Computed values

Q: What does rVV10 give for 1T-GeTe2 in P-3m1?
A: The cell volume is 88.11 Å³, the number of formula units Z is 1 and the volume per atom is 29.37 Å³.

Q: What does r2SCAN give for Sc$_4$Sb$_3$ in I-43d, no. 220?
A: The volume of the conventional unit cell (Z = 4) is 662.2 Å³ and the volume per atom is 23.65 Å³.

Q: What does PET-OMat-S (machine-learned potential) give for TaMo$_3$ in P4/mmm, no. 123?
A: The unit cell volume (4 atoms) is 65.27 Å³.

Task: estimate the PBEsol result for AgAl$_7$ in Fmmm, no. 69.
Answer: unit-cell volume 521.6 Å³ and number of atoms in the cell 32

Task: estimate the rMS-RPBEl result for Ru7Al in Fm-3m.
Answer: unit cell volume 435.4 Å³, number of atoms in the cell 32 and volume per atom 13.61 Å³

Q: What does r2SCAN give for CaH2GeO4 in I-42d?
A: The unit cell volume (32 atoms) is 327.0 Å³ and the volume per atom is 10.22 Å³.

Q: What does PET-OMat-S (machine-learned potential) give for Hg2SeTe in R3m?
A: The unit-cell volume (hexagonal axes) is 812.6 Å³, the number of formula units Z is 6 and the volume per atom is 33.86 Å³.

Task: estimate the r2SCAN result for CsLiMgH$_4$ in P2$_1$/m, no. 11.
Answer: unit cell volume 730.4 Å³, number of formula units Z 6 and volume per atom 17.39 Å³